Simulation summary

At the r²SCAN shifted to the HSE06 gap level, Li2Zn(CO3)2 (R-3) shows an ordinary index n_o at 589 nm (E ⊥ c) of 1.75 and a refractive index for 589 nm light polarised parallel to the c-axis of 1.56. According to r²SCAN+rVV10 shifted to the HSE06 gap, K₂PbThTe₄ (#10) has a refractive index along c* at a wavelength of 589 nm of 2.77, a n_b(589 nm) of 3.28 and a RI at 589 nm (along a) of 3.31. According to r²SCAN shifted to the HSE06 gap, Rb2SrPuO4 (P2/m) has an index of refraction at 589 nm for light polarized 41° from the c-axis of 1.78, a n_b(589 nm) of 1.88 and a refractive index for 589 nm light polarised at an angle of 23° to the a-axis of 1.92. According to r²SCAN+rVV10 shifted to the HSE06 gap, Rb3La2PmSe6 (C2/m) has a refractive index along c* at a wavelength of 589 nm of 2.28, a n_b(589 nm) of 2.44 and a RI at 589 nm (along a) of 2.44. According to r²SCAN shifted to the HSE06 gap, PtSiSb (#14) has a n_b(589 nm) of 4.46, a refractive index for 589 nm light polarised at an angle of 20° to the a-axis of 4.72 and an index of refraction at 589 nm for light polarized 45° from the c-axis of 5.11. At the r²SCAN+rVV10 shifted to the HSE06 gap level, FrLi₂Bi (#59) shows a RI at 589 nm (along a) of 3.49, a n_b(589 nm) of 3.22 and a refractive index for 589 nm light polarised parallel to the c-axis of 2.95. According to r²SCAN+U shifted to the HSE06 gap, SrBiFeO₄ (#11) has a n_b(589 nm) of 2.03, a refractive index n for 589 nm light polarised almost normal to the a–b plane of 2.06 and a refractive index for 589 nm light polarised at an angle of 7° to the a-axis of 2.10. According to r²SCAN shifted to the HSE06 gap, Ag₂CuP₄O₁₂ (#15) has a refractive index for 589 nm light polarised at an angle of 46° to the a-axis of 1.65, an index of refraction at 589 nm for light polarized 40° from the c-axis of 1.67 and a n_b(589 nm) of 1.71. According to r²SCAN+rVV10 shifted to the HSE06 gap, C6H16Cl2CuN8O2S2 (P21/c) has a n_b(589 nm) of 1.64, an index of refraction at 589 nm for light polarized 29° from the c-axis of 1.87 and a refractive index for 589 nm light polarised at an angle of 27° to the a-axis of 1.90. At the r²SCAN+rVV10 shifted to the HSE06 gap level, Cs₃Ag₃As₂ (#166) shows an ordinary index n_o at 589 nm (E ⊥ c) of 3.29 and a refractive index for 589 nm light polarised parallel to the c-axis of 3.21. At the r²SCAN+rVV10 shifted to the HSE06 gap level, Rb₃La₃ZrSe₈ (#166) shows an ordinary index n_o at 589 nm (E ⊥ c) of 2.60 and a refractive index for 589 nm light polarised parallel to the c-axis of 2.33. At the r²SCAN shifted to the HSE06 gap level, Cs₂Pu(PO₄)₂ (#164) shows an ordinary index n_o at 589 nm (E ⊥ c) of 1.68 and a refractive index for 589 nm light polarised parallel to the c-axis of 1.64. According to r²SCAN shifted to the HSE06 gap+SOC, YInTe₃ (#40) has a RI at 589 nm (along a) of 3.42, a n_b(589 nm) of 3.08 and a refractive index for 589 nm light polarised parallel to the c-axis of 3.57. According to r²SCAN shifted to the HSE06 gap, Zn₃B₇O₁₃Cl boracite has an ordinary index n_o at 589 nm (E ⊥ c) of 1.74 and a refractive index for 589 nm light polarised parallel to the c-axis of 1.71. At the r²SCAN shifted to the HSE06 gap level, Na₂ScF₅ (#63) shows a RI at 589 nm (along a) of 1.35, a n_b(589 nm) of 1.37 and a refractive index for 589 nm light polarised parallel to the c-axis of 1.38. According to r²SCAN+rVV10 shifted to the HSE06 gap, GaSF (#156) has an ordinary index n_o at 589 nm (E ⊥ c) of 2.13 and a refractive index for 589 nm light polarised parallel to the c-axis of 1.82.